Q: What does r2SCAN give for Ce4N2Se3 (space group Pnma)?
A: The volume is 24.3 Å³ per atom.

Task: estimate the r2SCAN+U result for MnTaMoO6 (space group P4_2nm, #102) (T/K = 600).
Answer: lattice thermal conductivity within one 100 nm grain (a) 2.5 W/(m K), lattice thermal conductivity within one 100 nm grain (b) 2.5 W/(m K) and lattice thermal conductivity within one 100 nm grain (c) 1.9 W/(m K)

Q: What does r2SCAN give for Cd3Hg2Zn2Se7 (space group R3m, #160)?
A: The formation energy is -0.62 eV per atom.

Task: estimate the r2SCAN result for Pd4Ga3Si (space group R3, #146).
Answer: bulk modulus 147 GPa

Q: What does r2SCAN give for Co2N (space group Pbcn)?
A: The resistivity times mean free path along worst axis is 22.5 ×10⁻¹⁶ Ω m².

Q: What does r2SCAN+U give for Tl2MoF5 (space group C2/c, #15)?
A: The electron mass (along b) is 0.55 m_e, the electron mass (at 5° from the normal to the bc plane) is 0.56 m_e and the electron mass (at 5° from c) is 0.71 m_e.

Q: What does r2SCAN give for ScHf3N2 (space group P-3m1, #164)?
A: The absorption of a small sphere in water (400 to 700 nm) is 18 μm²/μm³ and the absorption of a small sphere in water (700 to 1350 nm) is 9.6 μm²/μm³.

Task: estimate the r2SCAN+U result for a (010)-oriented surface of VP2O7 (space group Fdd2, #43) (outermost layer O, subsurface P).
Answer: surface energy 0.77 J/m²

Task: estimate the r2SCAN+U result for NaMnCrF6 (space group P321, #150).
Answer: quadrupole coupling size (Mn) 8.91 MHz and highest NQR line (Mn) 2.52 MHz

Task: estimate the r2SCAN+rVV10 and r2SCAN result for S (space group P3_221, #154).
Answer: elastic constant (C11) 20.1 GPa, elastic constant (C12) 6.5 GPa, elastic constant (C13) 6.1 GPa, elastic constant (C33) 141 GPa, elastic constant (C44) 7.5 GPa and elastic constant (C14) -3.5 GPa

Q: What does PBEsol give for TiWInC (space group P6_3mc, #186)?
A: The bulk modulus is 177 GPa.

Q: What does r2SCAN give for Ti2Au3Zn3 (space group R3m, #160) (remark: metallic, and in good metals electrons carry most of the heat)?
A: The bulk over shear modulus is 5.35, the longitudinal sound speed is 3.91 km/s, the transverse sound speed is 1.51 km/s, the mean sound speed is 1.71 km/s, the Debye temperature is 203 K and the minimum lattice thermal conductivity is 0.61 W/(m K).

Task: estimate the r2SCAN+rVV10 result for I41/amd Sn(110) on Pm-3m Sr3SnO(110), fit 2.
Answer: work of separation 1.26 J/m², shortest distance across 2.83 Å and contact potential 2.39 eV

Task: estimate the r2SCAN shifted to the HSE06 gap result for FeTh2S5 (space group C2/c, #15).
Answer: refractive index at long wavelengths 2.67, electronic permittivity 7.12, refractive index at 589 nm 2.83, birefringence at long wavelengths 0.081, birefringence at 589 nm 0.109 and onset of direct absorption at 1 per μm 2.61 eV

Q: What does r2SCAN with HSE06 band edges give for N_O in Pb3GeO5 (space group P2_1, #4) (lattice site 2a (0.33 0.09 0.31), growth environment most favourable for its incorporation)?
A: The formation energy with Fermi level at valence band top (charge +3) is 1.84 eV, the formation energy with Fermi level at valence band top (charge +2) is 2.54 eV, the formation energy with Fermi level at valence band top (charge 0) is 3.05 eV and the formation energy with Fermi level at valence band top (charge -1) is 4.04 eV.

Q: What does r2SCAN give for YZrGa (space group P4/nmm, #129)?
A: The states at the Fermi level per eV per atom of its element (Y 4d) is 0.59, the states at the Fermi level per eV per atom of its element (Zr 4d) is 1.07, the states at the Fermi level per eV per atom of its element (Ga 4s) is 0.020 and the states at the Fermi level per eV per atom of its element (Ga 4p) is 0.45.

Task: estimate the r2SCAN result for a (110)-oriented surface of TlBaSnTaO6 (space group F-43m, #216).
Answer: surface energy 1.14 J/m²

Task: estimate the r2SCAN+rVV10 result for Rb3Cu2Cl7 (space group Ccce).
Answer: bulk modulus 23 GPa

Q: What does r2SCAN give for TiCoNi2 (space group Amm2)?
A: The density is 8.13 g/cm³, the energy above competing phases is 33 meV/atom, the cohesive energy is 5.02 eV/atom and the states at Fermi level is 0.40 per eV per atom.

Q: What does HSE06 give for α-Sr2VO4 (space group I4/mmm) (-0.75% biaxial strain in the (001) plane)?
A: The largest spin moment on one atom is 1.035 μB.

Q: What does r2SCAN+D3(BJ) give for a nanosheet of ZrTeS4 (space group C2/m, #12) (3-layer slab)?
A: The cleavage energy is 0.33 J/m².

Q: What does r2SCAN+U give for HgMn4Cl8 (space group C2/m, #12)?
A: The effective density of valence states at 300 K is 3e+20 per cm³, the distance to the next valence band of its spin is 1.78 eV and the distance to the valence top of the other spin is 0.01 eV.

Task: estimate the HSE06 with spin–orbit coupling result for omeiite (OsAs2).
Answer: undoped Seebeck coefficient with scattering by density of states (600 K) -687 μV/K and undoped Seebeck coefficient with scattering by density of states (900 K) -490 μV/K

Task: estimate the r2SCAN result for CaRhSn3 (space group I4mm, #107).
Answer: volume 24.9 Å³ per atom

Q: What does LDA give for ScPtGa (space group P-6m2)?
A: The calculated band gap is 0.00 eV.

Task: estimate the r2SCAN+rVV10 result for Sc15Os5C19 (space group Cm, #8).
Answer: density 6.72 g/cm³, energy above competing phases 27 meV/atom, cohesive energy 7.03 eV/atom and states at Fermi level 0.25 per eV per atom

Task: estimate the r2SCAN and HSE06 result for NiAl2S4 (space group Imma, #74).
Answer: strongest infrared line 348 cm-1, strongest infrared line's intensity 772 km/mol, total infrared intensity 3961 km/mol and highest polar longitudinal frequency 490 cm-1

Task: estimate the HSE06 result for SrHfSb2 (space group R3m).
Answer: calculated band gap 0.00 eV

Task: estimate the r2SCAN result for Zn2NiO4 (space group Imma, #74).
Answer: volume 10.1 Å³ per atom

Q: What does r2SCAN give for Cu2ZrTe2Se (space group C2/m, #12)?
A: The mean Bader charge (Cu) is 0.17 e, the mean Bader charge (Zr) is 1.81 e, the mean Bader charge (Te) is -0.61 e and the mean Bader charge (Se) is -0.92 e.

Task: estimate the PBEsol result for VFe4AlSi2 (space group R3m, #160) (-1.6% strain applied along the [0001] axis).
Answer: volume 10.6 Å³ per atom

Q: What does r2SCAN+rVV10 give for LiTlSn2Br6 (space group R3, #146)?
A: The electrons per atom (filled shells, Br 4p) is 5.4 and the band centre from the valence band top (filled shells, Br 4p) is -2.87 eV.